According to DFT-r2SCAN, Pt₃AuZn₄ (space group #123) has a volume of 15 A^3/atom.
According to DFT (LDA), Al₃S₄ (space group #227) has a volume of 17 A^3/atom.